Simulation summary

r2SCAN run on orthorhombic MgNb2O4 [Pbcm], (110) surface, Nb2O-terminated, with 3 O beneath, from the bulk band edges finished: E_vac − E_CBM = 2.50 eV
LDA run on tetragonal ordered InAs0.5Sb0.5 [I-42d], (110) surface, t_film = 13.4 Å finished: E_vac − E_CBM = 4.47 eV
HSE06 run on tetragonal ordered CuIn0.5Al0.5Se2 [I-4], (110) surface, CuInSe2-terminated, with Se beneath, from the bulk band edges finished: E_vac − E_CBM = 4.30 eV
r²SCAN+rVV10 run on antifluorite K2Te, (110) surface, terminated by half a plane of K2Te, with K2Te beneath, from the bulk band edges finished: E_vac − E_CBM = 1.80 eV